DFT results

Calculations on zirconium silicon selenide [P4/nmm] with r²SCAN with spin–orbit coupling (remark: The undoped crystal's own electrons and holes change the coefficient by 10 μV/K or more up to 10²⁰ per cm³ at 300 K, up to 10²⁰ at 600 K and up to 10²¹ at 900 K, and the second set's often at heavier doping and lower temperature too. Those values hang on the overlap, and on giving electrons and holes the same relaxation time. r2SCAN can close a real gap. HSE06 gives these bands no gap) yield a undoped Seebeck coefficient (a, 600 K) of 19 μV/K, a undoped Seebeck coefficient (a, 900 K) of 21 μV/K, a undoped Seebeck coefficient (c, 300 K) of -32 μV/K, a undoped Seebeck coefficient (c, 600 K) of -41 μV/K and a undoped Seebeck coefficient (c, 900 K) of -38 μV/K.

Calculations on Ta₂CN [I4₁/amd] with r2SCAN yield a bulk modulus of 328 GPa.